First-principles data

* ScHfFeCu in P4mm: r²SCAN site moments (Sc) -0.21 μB, site moments (Hf) -0.20 μB, site moments (Fe) 1.46 μB
* Ag2MnAsSe4 in I-4: r2SCAN+rVV10 site moments (Mn) 4.07 μB, site moments (Se) -0.08 μB
* CrUS3 in Pnma: r²SCAN site moments (Cr) 3.13 μB, site moments (U) 2.28 μB
* Y4ScAg in P4/mmm: r²SCAN site moments (Sc) -0.73 μB